DFT results

PW91 run on rock-salt SnTe finished: unit cell volume = 261.0 Å³, number of formula units Z = 4
DFT-PBEsol run on Cu5S2Cl3 [C2, #5] finished: unit cell volume = 363.4 Å³, number of atoms in the cell = 20